Calculated properties

We ran DFT-HSE06 on K2MnGeF6 (R-3) and found that its calculated bandgap is 4.17 eV.

We ran DFT-r2SCAN on Cs2AlHF4 (P4/mmm) and found that its calculated bandgap is 4.91 eV.

We ran DFT-HSE06 on BaSiTeO6 (P312) and found that its calculated bandgap is 5.33 eV.

When Bi2AsP (R3m) is calculated with DFT-HSE06, the calculated bandgap is 0.00 eV.

We ran DFT-r2SCAN on FeTa3N6 (P-1) and found that its calculated bandgap is 0.44 eV.

We ran DFT-HSE06 on Tl2Ba2S3 (C2/m) and found that its calculated bandgap is 1.90 eV.

We ran DFT-HSE06 on Sr2LuFeO6 (Fm-3m) (remark: not the ground state; doubtful: two programs disagree under PBEsol) and found that its calculated bandgap is 2.08 eV.

We ran DFT-r2SCAN on KVBr6 (F-43m) and found that its calculated bandgap is 0.40 eV.

We ran DFT-HSE06 on YTaPb (P4/nmm) and found that its calculated bandgap is 0.00 eV.

When K4H2ClBr (P2/m) (under biaxial strain of -1.5% in the (001) plane) is calculated with DD-RSH-CAM, the calculated bandgap is 6.63 eV.

When Ga5AlSb3As3 (P3m1) is calculated with mTASK, the calculated bandgap is 0.23 eV.

We ran DFT-r2SCAN on BeInPO4 (Pna21) and found that its calculated bandgap is 2.76 eV.

We ran DFT-HSE06 on KCd4Ga5S12 (P1) and found that its calculated bandgap is 3.16 eV.

When Li2ZrSe2S (Immm) is calculated with DFT-HSE06, the calculated bandgap is 1.32 eV.

When SrEuBr2F2 (P4mm) is calculated with r²SCAN+rVV10, the calculated bandgap is 1.32 eV.

We ran DFT-HSE06 on EuBi2O4I (P4/mmm) and found that its calculated bandgap is 2.13 eV.

When Bi2OSe2 (C2/m) is calculated with HLE16, the calculated bandgap is 1.39 eV.

We ran HISS on stannite Cu2HgSnSe4 (I-42m) (under uniaxial strain of +1.5% in the [110] direction, other dimensions fixed) and found that its calculated bandgap is 0.78 eV. Measurements on unstrained Cu2HgSnSe4 (tetragonal, I-42m) find a band gap of 0.17 eV.

We ran DFT-r2SCAN on ordered SrHf0.25Ti0.75O3 (Cmmm) and found that its calculated bandgap is 2.30 eV.

When ZrMn3 (P1) is calculated with DFT-r2SCAN, the calculated bandgap is 0.00 eV.

We ran WC on Mn2InGe (I4mm) and found that its calculated bandgap is 0.00 eV.

When AgF (P-6m2) is calculated with DFT-HSE06, the calculated bandgap is 1.45 eV. When AgF (Fm-3m) is measured, the band gap is 2.8 eV.

When BaScAuTe3 (P21/m) is calculated with TASK, the calculated bandgap is 0.70 eV.

When ordered W0.25Mo0.75S0.25Se1.75 (P3m1) (at a pressure of 1.5 GPa) is calculated with rVV10, the calculated bandgap is 0.55 eV.